Simulation summary

crystal, space group, method, "ħω_p (intraband, unscreened) [eV]", lowest plasmon excitation energy [eV], −Re(ε)/Im(ε) at a wavelength of 633 nm, solar absorptance αs (opaque) [%], luminous transmittance of a 10 nm thick film [%], avg. Im ε_inter for λ from 800 to 2500 nm
ScNiRhAl, F-43m, DFT (r2SCAN), 5.42, 15.40, 0.06, 45, 40, 18